{"formula": "monoclinic CuIn5S8", "sg": "C2, no. 5", "xc": "r²SCAN", "bulk modulus B [GPa]": 35}
{"formula": "hexagonal ScBrCl", "sg": "P63mc, no. 186", "xc": "r²SCAN+rVV10", "bulk modulus B [GPa]": 29}
{"formula": "tetragonal Ti5Ru4Cu", "sg": "P4/m, no. 83", "xc": "PET-MAD-S 1.6 (machine-learned potential)", "bulk modulus B [GPa]": 147}
{"formula": "tetragonal Ba2GaO3Cl", "sg": "P4/nmm, no. 129", "xc": "PBEsol", "bulk modulus B [GPa]": 70}
{"formula": "orthorhombic VWRhPt", "sg": "Pmmm, no. 47", "xc": "PBEsol", "bulk modulus B [GPa]": 298}
{"formula": "orthorhombic ScMgZr6", "sg": "Amm2, no. 38", "xc": "r²SCAN", "bulk modulus B [GPa]": 82}
{"formula": "Cd3SSeTe", "sg": "P63mc", "xc": "Stillinger-Weber (force field)", "bulk modulus B [GPa]": 50}
{"formula": "tetragonal MgNi4Al3", "sg": "P4/mmm, no. 123", "xc": "r²SCAN", "bulk modulus B [GPa]": 143}
{"formula": "orthorhombic Sc3Rh4Sb3", "sg": "Imm2, no. 44", "xc": "r²SCAN", "bulk modulus B [GPa]": 138}
{"formula": "orthorhombic Y2SiB3", "sg": "Fmmm, no. 69", "xc": "r²SCAN", "bulk modulus B [GPa]": 146}
{"formula": "BaMg2Au2Ga2", "sg": "R-3m", "xc": "r²SCAN", "bulk modulus B [GPa]": 58}
{"formula": "rhombohedral Mn3CoSi4", "sg": "R3, no. 146", "xc": "r²SCAN", "bulk modulus B [GPa]": 187}